Q: What does r2SCAN give for Li5Na3O4 [P-43m] (remark: doubtful: it includes the strain energy of another functional's geometry)?
A: The ΔE_mix vs. Fm-3m Li2O and Fm-3m Na2O is 129.2 meV atom⁻¹.